First-principles data

[r2SCAN+rVV10] C16H28N2O5 (P1, no. 1): energy above the ground-state hull = 164 meV atom⁻¹, cohesive energy per atom = 4.45 eV atom⁻¹, density = 1.30 g/cm3
[r2SCAN+U] NiFeV4O12 (C2): magnetic moment at the Ni site = 1.70 μ_B, magnetic moment at the Fe site = 3.43 μ_B
[DFT (r2SCAN)] Bi2MgInO6 (R3): closest Mg–O contact distance = 2.06 Å, closest In–O contact distance = 2.13 Å, closest Bi–O contact distance = 2.24 Å
[hybrid DFT (HSE06)] CaAm2(BO3)2 (C2/m, no. 12): calculated energy band gap = 0.96 eV
[DFT-PBEsol] MoRuIrO6 (P3m1, no. 156): volume = 9.5 Å^3/atom
[hybrid DFT (HSE06)] LaCoNiAs2 (I-4m2): calculated energy band gap = 0.00 eV
[DFT-PBEsol] HfZr7C4P (R3m, no. 160): c33 = 207.9 GPa, c44 = 70.75 GPa, Poisson's ratio (Hill) = 0.235, v_L (polycrystal) = 6.169 km s⁻¹, v_t (polycrystal) = 3.630 km s⁻¹, Debye temperature derived from elastic moduli = 467.9 K
[r2SCAN shifted to the HSE06 gap] K2Ag4S3 (C2/m, no. 12): refractive index n (λ → ∞) = 2.55, ε_∞ = 6.49, real part of the complex refractive index at 589 nm = 2.71, birefringence in the long-wavelength limit = 0.229, optical anisotropy Δn (589 nm) = 0.275, photon energy at which the direct absorption coefficient reaches 1 μm⁻¹ = 0.91 eV
[r2SCAN+SOC] YHBr3 (P2/c, no. 13): r2SCAN band gap with spin-orbit coupling = 4.31 eV
[r2SCAN+rVV10] amorphous boron silicon oxynitride (B0.53Si0.47O1.017N0.479) (remark: a learned potential made the glass; the cells have voids): P-wave velocity V_P = 6.28 km s⁻¹, transverse elastic wave velocity = 3.60 km s⁻¹
[DFT (r2SCAN)] Mo12Ga2AlSi (Pmmm, no. 47) (remark: metallic, and in good metals electrons carry most of the heat): ratio of bulk to shear moduli (K/G) = 1.85, v_l = 6.74 km s⁻¹, sound velocity v_T (shear mode) = 3.78 km s⁻¹, mean sound speed = 4.21 km s⁻¹, Debye characteristic temperature = 508 K, minimum lattice thermal conductivity = 1.3 W m-1 K-1
[r2SCAN+SOC] Ni6AuZnN2 (Fm-3m): μ_orb of Ni (spins ∥ a) = 0.012 μ_B